First-principles data

Within r2SCAN, monoclinic rhodium platinum germanide RhPtGe4 (space group C2/c) is found to have a unit cell volume of 426.5 Å³, a number of atoms in the cell of 24 and a volume per atom of 17.77 Å³.
monoclinic sodium vanadium technetium oxide NaVTcO5 (space group C2/c) was studied in r2SCAN, where its unit cell volume (32 atoms) equals 406.4 Å³.
NiAs-type scandium monotelluride was studied in PET-OMAD-S (machine-learned potential), where its unit cell volume (Z = 2) equals 98.17 Å³.
monoclinic aluminum hafnium nitride AlHf3N5 (space group Pm) was studied in r2SCAN, where its unit cell volume (18 atoms) equals 227.0 Å³.
Within r2SCAN, tetragonal intermetallic La2Zn3GaAl4 (space group P-4m2) is found to have a unit cell volume of 199.6 Å³ and a number of atoms in the cell of 10.
cubic cobalt metal (space group Pm-3n) was studied in r2SCAN, where its unit cell volume equals 87.38 Å³ and its number of atoms in the cell equals 8.
Within r2SCAN+SOC, trigonal Cd4 S7 Se1 Zn4 (space group P3m1) is found to have a unit cell volume of 363.8 Å³ and a number of formula units Z of 1.
Within AM05, orthorhombic rubidium magnesium gold telluride RbMgAuTe2 (space group Cmme) is found to have a unit cell volume (20 atoms) of 685.4 Å³.